DFT results

compound; symmetry; functional; P-wave velocity VP [km s⁻¹]
Y₂Ti₂Ge₂N; I4/mmm, tetragonal; r²SCAN; 5.67